Computed values

r2SCAN meta-GGA run on Ag3Cr2TiSe6 in C2/m finished: Ti quadrupolar coupling constant CQ (absolute value) = 39.4 MHz, max. NQR freq. (Ti) = 7.94 MHz
r2SCAN meta-GGA run on CdZn4O5 in I-4m2 finished: hull distance = 38 meV atom⁻¹, cohesive energy per atom = 3.64 eV atom⁻¹, ρ = 5.99 g/cm³
r2SCAN meta-GGA run on Sr2Au6InGa in C2/m finished: R(450 nm) = 67 %, R(550 nm) = 61 %, R(633 nm) = 68 %, R(650 nm) = 70 %
r2SCAN+rVV10 run on melt-quenched amorphous 38.9Al2O3·61.1HfO2 (remark: a learned potential made the glass) finished: harmonic cV at 100 K = 0.137 J g⁻¹ K⁻¹, harmonic cV at 150 K = 0.220 J g⁻¹ K⁻¹, harmonic cV at 200 K = 0.290 J g⁻¹ K⁻¹, harmonic cV at 250 K = 0.347 J g⁻¹ K⁻¹, harmonic cV at 300 K = 0.390 J g⁻¹ K⁻¹, harmonic cV at 400 K = 0.447 J g⁻¹ K⁻¹
r2SCAN+U run on KY2CuO4 in P-3m1 finished: magnetization M = 0.00 μ_B/atom
r2SCAN+rVV10 shifted to the HSE06 gap run on Cs3AcU2S9 in P-3m1 finished: theoretical absorption onset energy minus bandgap = 0.17 eV, photon energy at which the direct absorption coefficient reaches 10 μm⁻¹ = 1.62 eV, direct optical absorption coefficient α at λ = 589 nm = 30 per μm, ideal solar cell efficiency for a 0.5 μm thick absorber with direct absorption only = 27.4 %
r2SCAN meta-GGA run on La3CuAu3 in Imm2 finished: stiffness coefficient c44 = 11.4 GPa, stiffness coefficient c55 = 6.8 GPa, stiffness coefficient c66 = 23.4 GPa
r2SCAN meta-GGA run on Co4RuNi in P-6m2 finished: atomic volume = 11.3 Å³ per atom
r2SCAN meta-GGA run on GdPt4In in F-43m, (110) surface, ending in half a plane of Pt over GdPt2In finished: γ_surf = 1.42 J/m²
r2SCAN with HSE06 band edges run on chalcopyrite CuInSe2 in I-42d, In vacancy finished: unpaired-spin count for q = 0 = 1, unpaired-spin count for q = -2 = 1
r2SCAN meta-GGA run on TaVCo in Amm2 finished: atomic volume = 13.8 Å³ per atom
r2SCAN meta-GGA run on Ta2V3Mn in P63/mmc finished: tantalum 5d occupation number per atom = 4.0, centroid of the occupied Ta 5d PDOS (EF = 0) = -2.06 eV, vanadium 3d occupation number per atom = 4.0, centroid of the occupied V 3d PDOS (EF = 0) = -1.79 eV, manganese 3d occupation number per atom = 5.9, centroid of the occupied Mn 3d PDOS (EF = 0) = -1.96 eV
r2SCAN meta-GGA run on SrIr4B4 in P42/n finished: density of states at the Fermi energy = 0.51 per eV per atom
HSE06 hybrid DFT run on AlSbO4 (aluminum antimonate) in I4_1md finished: theoretical band gap Eg = 3.46 eV
r2SCAN+rVV10 run on C9H12N4S in P-1 finished: atomic volume = 9.0 Å³ per atom
r2SCAN+rVV10 run on C12H12Br4O2 in C2/c finished: B0 = 12 GPa
PET-OMat-S+D3(BJ) (machine-learned potential) run on Cd4PbS3Se2 in Imm2 finished: atomic volume = 28.5 Å³ per atom
r2SCAN meta-GGA run on La2Ag3GaAl4 in P-4m2 finished: Ga quadrupolar coupling constant CQ (absolute value) = 24.8 MHz, max. NQR freq. (Ga) = 12.4 MHz
r2SCAN meta-GGA run on CaMg5 in P-62m finished: atomic volume = 25.5 Å³ per atom
r2SCAN meta-GGA run on Ti3SnB in P6_3/mmc finished: stiffness coefficient c11 = 249 GPa, stiffness coefficient c12 = 58.4 GPa, stiffness coefficient c13 = 72.3 GPa, stiffness coefficient c33 = 247 GPa, stiffness coefficient c44 = 85.1 GPa
r2SCAN meta-GGA run on Mo3Cr2MnB4 in Amm2 finished: Mn quadrupolar coupling constant CQ (absolute value) = 6.63 MHz, max. NQR freq. (Mn) = 1.77 MHz
r2SCAN meta-GGA run on Zr3AlC in Cmcm finished: Zr-projected mean phonon frequency = 172 cm^-1, Al-projected mean phonon frequency = 253 cm^-1, C-projected mean phonon frequency = 502 cm^-1
r2SCAN meta-GGA run on ZnGeO3 (zinc metagermanate) in R-3c finished: reciprocal of the direction-averaged inverse hole effective mass = 2.336 m_e
r2SCAN meta-GGA run on Sc2WC3 in Pbam finished: enthalpy of formation = -0.46 eV atom⁻¹
HSE06 hybrid DFT run on Ag15CuBe8Ge8O32 in I-4 finished: enthalpy of formation = -1.37 eV atom⁻¹
HSE06 hybrid DFT run on Rb3Ce2ZrS6 in C2/m finished: theoretical band gap Eg = 0.40 eV
r2SCAN+rVV10 run on Cu(HSeO3)2 (copper(II) hydrogen selenite) in P2_1/c, calculated at 300 K finished: percentage ratio of third-order to harmonic forces under classical thermal sampling = 17
HSE06 hybrid DFT run on PdCuSn6 in P-1 finished: enthalpy of formation = -0.03 eV atom⁻¹
r2SCAN meta-GGA run on Ba3Sr2Ca2 in C2/m finished: Ca quadrupolar coupling constant CQ (absolute value) = 1.02 MHz, max. NQR freq. (Ca) = 0.218 MHz
r2SCAN meta-GGA run on Cu2PtGa in P4/mmm finished: ⟨q_Bader⟩(Cu) = 0.15 e, ⟨q_Bader⟩(Pt) = -0.91 e, ⟨q_Bader⟩(Ga) = 0.61 e
the relaxation of a second structure type (r2SCAN+rVV10) run on zincblende magnesium telluride, type: NiAs finished: DFT-calculated bandgap Eg of the NiAs-type polymorph = 1.38 eV
SevenNet-l3i5 (machine-learned potential) run on Rb2KAlF6 in P-3m1 finished: G_VRH = 8.55 GPa, isotropic Young's modulus in the Voigt–Reuss–Hill (VRH) scheme = 20.48 GPa, elastic stiffness coefficient c11 = 21.83 GPa, elastic stiffness coefficient c12 = 5.33 GPa, elastic stiffness coefficient c13 = 0.50 GPa, elastic stiffness coefficient c33 = 49.37 GPa